DFT results

With r2SCAN+rVV10, we obtain for Rb2CePaTe4 [P2/m] an E_hull of 16 meV atom⁻¹, an E_coh per atom of 4.25 eV/atom, a DOS at the Fermi level of 0.29 per eV per atom, a bare Sommerfeld coefficient of 5.44 mJ/(mol K²), a theoretical density of 5.63 g cm⁻³ and a ΔHf (incl. SOC) of -1.375 eV/atom. Calculations on Al₂Y₁₁Ge₈ [I4/mmm] with r2SCAN meta-GGA yield an E_hull of 20 meV atom⁻¹, an E_coh per atom of 4.90 eV/atom, a DOS at the Fermi level of 0.37 per eV per atom, a bare Sommerfeld coefficient of 18.1 mJ/(mol K²) and a theoretical density of 5.41 g cm⁻³. Calculations on RhPdTe [Pnma] with r2SCAN meta-GGA yield an E_hull of 20 meV atom⁻¹, an E_coh per atom of 4.24 eV/atom, a DOS at the Fermi level of 0.53 per eV per atom, a bare Sommerfeld coefficient of 3.72 mJ/(mol K²), a theoretical density of 10.23 g cm⁻³ and a ΔHf (incl. SOC) of -0.285 eV/atom. With r2SCAN meta-GGA, we obtain for Ga₂Zn₃Ag₂ [C2/m] an E_hull of 88 meV atom⁻¹, an E_coh per atom of 2.21 eV/atom, a DOS at the Fermi level of 0.29 per eV per atom, a bare Sommerfeld coefficient of 4.83 mJ/(mol K²) and a theoretical density of 8.13 g cm⁻³.